Simulation summary

compound & space group & case & experiment & method & formation energy from the elements [eV atom⁻¹] \\
\hline
orthorhombic BaCdO$_{2}$ & Pnma & - & - & PBEsol & -1.9 \\
Ta2AlC & R3m & - & - & SCAN & -0.5 \\
tetragonal Pd$_{2}$AgGa & P4/mmm & - & - & SevenNet-l3i5 (machine-learned potential) & -0.5 \\
Ca3Zr4As3 & C2/m & - & - & r2SCAN & -0.9 \\
rhombohedral Ga$_{3}$AlN$_{3}$As & R3m & - & - & PBEsol & -0.4 \\
cubic Y$_{4}$NiGa$_{12}$ & Im$\bar{3}$m & - & - & r2SCAN & -0.6 \\
body-centered orthorhombic BeH$_{2}$ & - & - & BeH2 (phase not stated): formation enthalpy -19 kJ/mol (298 K) & PBE+D3 & 0.0 \\
SrSnSiO5 & C2/c & - & - & r2SCAN & -2.7 \\
rhombohedral Ba$_{2}$SrCu$_{3}$As$_{3}$ & R32 & R32 order with 42% unlike pairs & - & r2SCAN+SOC & -0.9 \\
CaMgIn & I4/mmm & - & - & r2SCAN & -0.4 \\
rhombohedral CaCsSCl & R3m & - & - & optPBE-vdW & -2.1 \\
orthorhombic Fr$_{2}$CuMnS$_{4}$ & Fddd & - & - & r2SCAN+rVV10 & -0.9 \\
beta-Mg$_{3}$Sb$_{2}$ & - & - & Mg3Sb2 (P-3m1): formation enthalpy -71.7 kcal/mol (298 K) & r2SCAN+rVV10 & -0.5 \\
L12 TiRh$_{3}$ & - & - & - & r2SCAN & -0.7 \\
hexagonal HfRuSi & P$\bar{6}$m2 & - & - & HSE06 & -0.8 \\
antifluorite Mg$_{2}$Pb & - & - & formation enthalpy -53 kJ/mol & BEEF-vdW, with its ensemble's spread & 0.0 \\